DFT results

Calculations on Al1 Co1 Ga1 O4 in #76 with r2SCAN+U yield an average on-site harmonic force constant for cobalt of 227 N/m, an average on-site harmonic force constant for gallium of 330 N/m, an average on-site harmonic force constant for aluminum of 309 N/m and an average on-site harmonic force constant for oxygen of 254 N/m.
Calculations on SrAg2Se2 in P-3m1 with DFT (PBEsol) yield a lowest zone-centre optic mode frequency (negative when imaginary) of 49.67 cm-1.
With DFT (PBEsol), we obtain for the (0001) Mo2 Ti3 surface in #166 (film thickness 9.1 Å) an E_surf of 2.5 J/m^2.
With r2SCAN+U, we obtain for B2 Co1 O6 Sr2 in #12 a formation energy from the elements of -2.8 eV/atom.
Calculations on Al1 Pt4 Si3 in #6 with DFT (r2SCAN) yield a Pt 5d partial density of states at the Fermi level per eV per Pt atom of 0.17, an Al 3p partial density of states at the Fermi level per eV per Al atom of 0.11 and a Si 3p partial density of states at the Fermi level per eV per Si atom of 0.15.
With r2SCAN+rVV10, we obtain for Ba2Ag2AsP in P-6m2 (remark: without LO-TO splitting) a highest optical phonon frequency at Γ of 203 cm-1.
Calculations on the (110) surface of LuFeNO in P4/mmm (9.2 Å film) with DFT (PBEsol) yield an electronic DOS in a window of about ±0.2 eV centered on the Fermi energy of 0.538 states/eV per atom, a near-E_F spin polarization of -71.17 % and a maximum spin magnetic moment on a single atom of 3.380 μB.
With DFT (r2SCAN), we obtain for Cu2 Li1 S4 Sb1 in #82 a theoretical density of 3.996 g/cm3, a nearest-neighbor distance averaged over all atoms of 2.319 Å, a lattice parameter a of 5.401 Å, a length of lattice vector c of 10.94 Å and a ⟨d⟩ from the Cu site to its 4 NNs of 2.298 Å.
Calculations on Ag1 Mo2 O8 Yb1 in #82 with DFT (r2SCAN) yield an electron DOS mass m_de of 18 m0, an electron effective density of states (Nc) at 300 K of 1.9e+21 cm^-3, an energy separation to the next conduction band of the same spin of 2.21 eV, a separation between E_c↑ and E_c↓ of 2.21 eV, a hole effective mass of 11 m0 and a m*_DOS,h of 12 m0.
Calculations on P63/mmc BN(0001) on F-43m InSb(110) with r2SCAN+rVV10 with HSE06 band edges yield a valence-band offset (BN minus InSb) of -2.26 eV and a conduction-band offset (BN minus InSb) of 3.16 eV.
Calculations on Ag2 Al1 Cu1 in #99 with DFT (r2SCAN) yield a formation energy from the elements of -0.1 eV/atom.
Calculations on Mn1 Pt1 Se4 in #12 with r2SCAN+rVV10 yield a modulus of rigidity of 22.8 GPa, an elastic modulus (E) of 57.2 GPa, a Poisson's ratio of 0.26, a theoretical density of 7.37 g/cm3, a bulk modulus of elasticity of 25.4 GPa and a universal anisotropy factor A_U of 5.1.